[HISS] AlV3Mn2S8 in R-3m (remark: another spin order may be lower): total magnetic moment per formula unit = 4.00 μB